Formula	Space group	Functional	Result
SrAl2Cl8	P2/c	r2SCAN+rVV10	stiffness coefficient c46 0.1 GPa
MgZn2O3	Cc	DFT-r2SCAN	stiffness coefficient c11 220 GPa; stiffness coefficient c12 110 GPa; stiffness coefficient c13 93.1 GPa; stiffness coefficient c22 220 GPa; stiffness coefficient c23 93.0 GPa; stiffness coefficient c33 239 GPa
ZnAl7	Fm-3m	DFT-r2SCAN	stiffness coefficient c11 147 GPa; stiffness coefficient c12 64.5 GPa; stiffness coefficient c44 48.9 GPa
Ca2Au3Si	Pmm2	DFT-r2SCAN	stiffness coefficient c44 25.0 GPa; stiffness coefficient c55 27.7 GPa; stiffness coefficient c66 30.6 GPa